First-principles data

crystal	symmetry	system	method	remark	result
Ru2TiAl	P4/mmm, no. 123	-	r2SCAN	-	DOS(EF) 0.58 per eV per atom
CaLaMgNbO6	Cm, no. 8	-	r2SCAN shifted to the HSE06 gap	-	static index of refraction (electronic only) 2.06; high-frequency relative permittivity 4.24; index of refraction at 589 nm 2.10; birefringence in the long-wavelength limit 0.035; optical birefringence at 589 nm 0.037; Abbe number (νd) 32
ScZr2ZnCu2Al3	Amm2, no. 38	-	r2SCAN+D3(BJ)	-	ΔHf -0.44 eV atom⁻¹
BaYScO4	Pnma, no. 62	-	r2SCAN shifted to the HSE06 gap	-	refractive index for 589 nm light polarised parallel to the a-axis 2.01; index of refraction along b at a wavelength of 589 nm 2.00; refractive index n in the crystallographic c direction at λ = 589 nm 2.01
Ti2Ta4Ga3C3	C2/c, no. 15	-	r2SCAN	-	ρλ along the worst axis 23.8 ×10⁻¹⁶ Ω m²
ZrPtCu4	F-43m, no. 216	-	PBEsol + spin-orbit coupling	-	bulk resistivity at room temperature 30.0 μΩ·cm
ordered Zr0.5Ti0.5O2	P1, no. 1	-	r2SCAN	signs depend on the cell's orientation	d21 coefficient -1.2 pC/N; d22 coefficient -1.3 pC/N; d23 coefficient 0.7 pC/N; d24 coefficient -3.9 pC/N; d25 coefficient -0.4 pC/N; d26 coefficient -0.3 pC/N
K2NaBP2	C2/m, no. 12	-	r2SCAN+rVV10	-	bulk modulus B0 23 GPa
ZrPd2Hg	Fmmm, no. 69	-	PBEsol	-	electronic DOS in a window of about ±0.4 eV centered on the Fermi energy 0.713 states/eV per atom; ω_max(Γ) of the simulation cell 200.5 cm-1
PtBi3Te	P21/m	-	r2SCAN+rVV10	-	mean net atomic charge of Pt from Bader analysis -0.86 e; mean net atomic charge of Bi from Bader analysis 0.46 e; mean net atomic charge of Te from Bader analysis -0.54 e
Ag2TeS3	Cc	Cl on S's site, site 4a at 0.26 0.46 0.68, in the growth that favours it most	r2SCAN with HSE06 band edges	-	formation energy (charge +1, Fermi level at VBM) -0.34 eV; formation energy (charge 0, Fermi level at VBM) 0.75 eV; formation energy (charge -1, Fermi level at VBM) 1.99 eV
Ni3InSn2	P6/mmm	+1.5% biaxial strain in the (0001) plane	PBEsol	-	V/N 17.1 Å³ per atom
Hf2Ni3AgAl2	P3m1, no. 156	-	r2SCAN	-	ρλ along the worst axis 152 ×10⁻¹⁶ Ω m²
In2IrO6	Pnnm, no. 58	-	r2SCAN	-	mean on-site force constant Φii of In 234 N/m; mean on-site force constant Φii of Ir 725 N/m; mean on-site force constant Φii of O 217 N/m
CaAl2Si6O16	P1, no. 1	-	r2SCAN	-	centre wavenumber of the strongest Raman band 208 cm-1; percentage share of the strongest Raman line in the spectrum's area 12; Raman efficiency (strongest line) 8.3 ×10⁻⁹ per cm per sr; total Raman scattering efficiency 69 ×10⁻⁹ per cm per sr; average electronic dielectric constant 2.31
Ba2Cu3O4Cl2	I4/mmm, no. 139	-	r2SCAN+U	-	average QTAIM atomic volume of Ba 24.8 Å^3; average QTAIM atomic volume of Cu 12.6 Å^3; average QTAIM atomic volume of O 13.8 Å^3; average QTAIM atomic volume of Cl 34.3 Å^3